When YHfCu4 (P4/mmm) is calculated with DFT (r2SCAN), the unit cell volume is 96.50 Å³ and the number of atoms in the cell is 6.

We ran DFT (r2SCAN) on Li2TbTl (Fm-3m) and found that its unit cell volume is 317.4 Å³ and its number of atoms in the cell is 16.

We ran PBE+D3 on LiAgCl2 (R-3m) and found that its unit cell volume (hexagonal axes, 12 atoms) is 262.5 Å³ and its volume per atom is 21.87 Å³.

We ran MEAM (force field) on Mn3Co4 (R-3m) and found that its unit cell volume (hexagonal axes, 21 atoms) is 240.2 Å³.

We ran DFT-PBEsol on In8Pb2AsP3 (Pm) and found that its unit cell volume is 342.6 Å³, its number of formula units Z is 1 and its volume per atom is 24.47 Å³.

When Li4Cl3F (Pm-3m) is calculated with DFT (LDA), the unit cell volume (8 atoms) is 109.7 Å³ and the volume per atom is 13.71 Å³.

When Mo3RuN4 (P-3m1) is calculated with hybrid DFT (HSE06), the unit cell volume is 78.05 Å³ and the number of formula units Z is 1.

We ran PET-OMAD-S (machine-learned potential) on InPO4 (Pnma) and found that its unit cell volume (24 atoms) is 299.9 Å³ and its volume per atom is 12.50 Å³.

When HfZrGe2O8 (Pmmm) is calculated with DFT-PBE, the unit cell volume is 138.2 Å³ and the number of formula units Z is 1.

When c-BN is calculated with r2SCAN+D3(BJ), the unit cell volume (Z = 4) is 46.71 Å³ and the volume per atom is 5.839 Å³.

When L12 ZrPt3 is calculated with r2SCAN+D3(BJ), the unit cell volume is 64.19 Å³, the number of formula units Z is 1 and the volume per atom is 16.05 Å³.

We ran SevenNet-0 (machine-learned potential) on Sc3AlInN5 (Cm) and found that its unit cell volume is 224.7 Å³, its number of formula units Z is 2 and its volume per atom is 11.23 Å³.

When ZnSe (R3m) is calculated with PET-MAD-S 1.6 (machine-learned potential), the unit cell volume (hexagonal axes, Z = 15) is 683.6 Å³.

We ran r2SCAN+rVV10 on YMgIn (P-62m) and found that its unit cell volume (Z = 3) is 226.2 Å³.

We ran DFT (r2SCAN) on TaRuGe (P-6m2) and found that its unit cell volume is 45.87 Å³ and its number of formula units Z is 1.

When In4BP5 (Cm) is calculated with DFT-PBE, the unit cell volume (Z = 2) is 457.5 Å³.

When TiIn3O6 (R3) is calculated with MACE-MPA-0 (machine-learned potential), the unit cell volume (hexagonal axes, 30 atoms) is 379.1 Å³.

When TaWZr2C4 (R-3m) is calculated with N12, the unit cell volume (hexagonal axes) is 270.9 Å³ and the number of atoms in the cell is 24.

We ran HSE06+D3 on CaGa2Te4 (R-3m) and found that its unit cell volume (hexagonal axes) is 651.2 Å³ and its number of formula units Z is 3.

We ran optB88-vdW on CsLaTa2O6 (Fm-3m) and found that its unit cell volume is 549.5 Å³ and its number of atoms in the cell is 40.

When ZrSnS2Se2 (P3m1) is calculated with PET-MAD-S 1.6+D3(BJ) (machine-learned potential), the unit cell volume (6 atoms) is 145.8 Å³.

When CaZn2Si2 (P63/mmc) is calculated with PET-OMAD-S (machine-learned potential), the unit cell volume (10 atoms) is 194.6 Å³.

When TiSiO4 (Cmmm) is calculated with DFT-PBEsol, the unit cell volume (Z = 2) is 109.4 Å³.

We ran r2SCAN+U on NaSrFeIrO6 (R3) and found that its unit cell volume (hexagonal axes, Z = 3) is 349.2 Å³.